First-principles data

[r2SCAN+rVV10] P-6m2 InSe(0001)/I4/mmm Ca4Bi2O(001): interfacial work of separation = 0.346 J m-2, d_min (film–substrate) = 3.34 angstrom, interface dipole potential step ΔV = 0.376 eV
[r2SCAN] BaHgSbH (space group P4/nmm, No. 129), in the BaHgAsH lattice (remark: without LO-TO splitting): highest Γ-point phonon frequency = 808 cm^-1